* Rb₂GeS₃ (space group No. 12): r2SCAN hole polaron level depth (ε_pol − E_VBM) 1.32 eV, E_ST (hole) 0.41 eV
* X2-Sc2SiO5 (space group C2/c): r2SCAN hole polaron level depth (ε_pol − E_VBM) 2.43 eV, E_ST (hole) 0.94 eV
* Nd₂O₂(O₂) (space group No. 12): r2SCAN hole polaron level depth (ε_pol − E_VBM) 2.05 eV, E_ST (hole) 0.879 eV
* NH4PbI3 (space group Pnma): r2SCAN+rVV10 hole polaron level depth (ε_pol − E_VBM) 0.95 eV, E_ST (hole) 0.128 eV
* Sr2AlSbO6 (space group Fm-3m): r2SCAN hole polaron level depth (ε_pol − E_VBM) 1.17 eV, E_ST (hole) 0.245 eV